## VBO4 in I-4
r2SCAN results
unit cell volume (12 atoms): 167.5 Å³

## low-temperature LaIr$_2$Si$_2$
r2SCAN results
unit cell volume: 176.5 Å³
number of atoms in the cell: 10

## BaMgAg2Al in Imm2
HISS results
volume of the unit cell: 258.3 Å³
number of formula units Z: 2

## Lu$_4$PAsBi$_2$ in P2/m, no. 10
r2SCAN+SOC results
cell volume: 202.7 Å³
number of atoms in the cell: 8

## rhombohedral KNbO3 in R3m
PBE results
unit cell volume (hexagonal axes): 200.6 Å³
number of formula units Z: 3
volume per atom: 13.37 Å³

## Cu$_2$CdSiSe$_4$ in I-4, no. 82
PBEsol results
unit cell volume (Z = 2): 353.6 Å³

## W$_3$MoS$_4$Se$_4$ in P3m1, no. 156
GFN1-xTB (tight binding) results
unit cell volume (12 atoms): 215.7 Å³
volume per atom: 17.97 Å³

## HfTiIr2Cu2Ga2 in P-4m2
HSE06 results
volume of the conventional unit cell: 117.6 Å³
number of formula units Z: 1

## MgAgIn in F-43m, no. 216
r2SCAN results
cell volume V (12 atoms): 274.0 Å³

## InGeTe in R-3m, no. 166
r2SCAN+rVV10 results
unit cell volume (hexagonal axes): 559.8 Å³
number of atoms in the cell: 18
volume per atom: 31.10 Å³

## ScZnSn in P6$_3$/mmc, no. 194
r2SCAN results
unit cell volume (Z = 4): 247.1 Å³
volume per atom: 20.59 Å³

## BaGe2 in P-3m1
r2SCAN results
unit-cell volume (3 atoms): 83.63 Å³

## IrPd$_3$ in P2$_1$/m, no. 11
PBEsol results
cell volume V (Z = 2): 115.3 Å³

## Fe3Cu in P63/mmc
HSE06 results
volume of the conventional unit cell: 102.4 Å³
number of formula units Z: 2

## Zr2Mo5CrN8 in P2/m
vdW-DF2 results
cell volume: 179.0 Å³
number of atoms in the cell: 16
volume per atom: 11.19 Å³

## CaLuLiS$_3$ in C2/m, no. 12
PBEsol results
unit cell volume (24 atoms): 475.4 Å³